First-principles data

1. WAs2Te2 (P3m1): HSE06 complexity factor of the holes in HSE06 1.8, hole mass in HSE06, in the lightest direction 0.61 mₑ, hole mass in HSE06, in the heaviest direction 0.96 mₑ, least vertical distance from the holes' band to the next, near its edge, in HSE06 0.83 eV, assured complexity factor of the holes in HSE06 1.0, assured density-of-states mass of the holes in HSE06 0.57 mₑ